First-principles data

We ran r2SCAN on B2 CoAl (-2% uniaxial strain along [001]) (remark: doubtful) and found that its average band velocity magnitude at EF is 2.886 10⁵ m/s.